DFT results

Q: What does PET-OMat-S (machine-learned potential) give for SrRuRhSi2 in I-4m2?
A: The formation energy is -0.80 eV per atom.

Task: estimate the r2SCAN result for PbTiS3 in No. 62.
Answer: formation energy -1.15 eV per atom

Q: What does MACE-MPA-0 (machine-learned potential) give for K3RbAg2Sb2 in No. 6?
A: The formation energy is -0.41 eV per atom.

Task: estimate the HSE06 result for Ru11Si5 in Pm-3m.
Answer: formation energy -0.35 eV per atom

Q: What does LDA give for SrAl2S4 in I422 (remark: doubtful: it includes the strain energy of another functional's geometry)?
A: The formation energy is -1.56 eV per atom.

Task: estimate the r2SCAN result for Ti2CuB2 in Cmmm.
Answer: formation energy -0.71 eV per atom

Task: estimate the HSE06+D3 result for LiTaS2 in No. 160.
Answer: formation energy -1.53 eV per atom

Task: estimate the r2SCAN result for Ba2Ni2Ge2N in C2/m.
Answer: formation energy -0.56 eV per atom

Q: What does r2SCAN+rVV10 give for ZnIn2SnO6 in No. 146?
A: The formation energy is -1.84 eV per atom.

Task: estimate the r2SCAN result for BiAl(BO3)2 in No. 5.
Answer: formation energy -2.46 eV per atom

Q: What does r2SCAN give for Ca8Rh2Pt in No. 8?
A: The formation energy is -0.38 eV per atom.

Q: What does r2SCAN+rVV10 give for C4H6CdClN3O3S in No. 2?
A: The formation energy is -0.51 eV per atom.

Task: estimate the r2SCAN result for Y2Pt3AuGa4 in No. 115.
Answer: formation energy -0.94 eV per atom

Task: estimate the TPSS result for AlZn3GaSe6 in No. 160 (remark: doubtful: it includes the strain energy of another functional's geometry).
Answer: formation energy -0.64 eV per atom

Task: estimate the r2SCAN result for weberite-type La3TaO7.
Answer: formation energy -3.65 eV per atom

Q: What does r2SCAN+rVV10 give for sulvanite-type Cu3NbTe4?
A: The formation energy is -0.33 eV per atom.